We ran r2SCAN+rVV10 on Ag1 F4 O2 Re1 [P-421m] and found that its single-layer electron affinity is 5.61 eV, its out-of-plane distance between a layer's outermost nuclei is 8.04 Å, its layer strain upon isolation from the bulk is -0.2 %, its stacking period per layer in the parent crystal is 9.66 Å and its distance of closest approach between atoms of different layers is 3.01 Å. We ran r2SCAN+U+rVV10 on Br8 Fe7 O18 Sb10 [P-1] and found that its single-layer electron affinity is 3.25 eV, its net magnetic moment of the monolayer is 12 μB per formula unit, its out-of-plane distance between a layer's outermost nuclei is 5.70 Å, its stacking period per layer in the parent crystal is 7.65 Å and its distance of closest approach between atoms of different layers is 3.56 Å. We ran r2SCAN+rVV10 on Hf3 Se8 Zr1 [R-3m] and found that its single-layer electron affinity is 5.04 eV, its out-of-plane distance between a layer's outermost nuclei is 3.12 Å, its layer strain upon isolation from the bulk is 0.0 %, its stacking period per layer in the parent crystal is 6.36 Å and its distance of closest approach between atoms of different layers is 3.89 Å.